MACE-MPA-0 (machine-learned potential) gives tetragonal HfZr₂TiO₈ [#111] a cell volume V of 134.3 Å³, a number of formula units Z of 1 and a volume per atom of 11.19 Å³.
r2SCAN+U+rVV10 predicts that monoclinic FeP₅O₁₅ [#11] has a cell volume V of 585.9 Å³ and a number of formula units Z of 2.
r2SCAN+rVV10 predicts that tetragonal KTaN₂ [#92] has a cell volume V (16 atoms) of 293.8 Å³ and a volume per atom of 18.36 Å³.
DFT-LDA predicts that β-CuGaO₂ has a cell volume V (Z = 4) of 180.8 Å³.
r2SCAN+rVV10 gives trigonal KSi₂H [#156] a cell volume V (Z = 1) of 78.92 Å³.
PET-OMAD-S (machine-learned potential) predicts that GeSi8C3 [P3m1] has a cell volume V of 176.9 Å³ and a number of atoms in the cell of 12.
r2SCAN meta-GGA gives orthorhombic NbPd₅Pt₆ [#71] a cell volume V (Z = 2) of 365.3 Å³.
N12 predicts that zinc-blende GaN [F-43m] has a cell volume V of 89.81 Å³ and a number of formula units Z of 4.
r2SCAN meta-GGA predicts that trigonal V₂C [#162] has a cell volume V (9 atoms) of 97.20 Å³.
r2SCAN meta-GGA predicts that hexagonal Zr₂NbN₃ [#174] has a cell volume V (Z = 1) of 75.07 Å³ and a volume per atom of 12.51 Å³.
DFT (PBEsol) predicts that tetragonal TiPtAu [#129] has a cell volume V of 95.10 Å³ and a number of formula units Z of 2.
PET-OMat-S (machine-learned potential) gives Re3Co3Pt2 [Amm2] a cell volume V of 218.5 Å³ and a number of atoms in the cell of 16.
r2SCAN meta-GGA predicts that FeNi2Zn [I4/mmm] has a cell volume V of 91.60 Å³ and a number of atoms in the cell of 8.
r2SCAN meta-GGA gives tetragonal LaYN₂ [#123] a cell volume V (4 atoms) of 67.08 Å³.
r2SCAN+rVV10 predicts that monoclinic BaPbO₃ [#12] has a cell volume V (20 atoms) of 349.0 Å³.
rVV10 predicts that α-RuI₃ [#148] has a cell volume V (hexagonal axes) of 781.9 Å³ and a number of atoms in the cell of 24.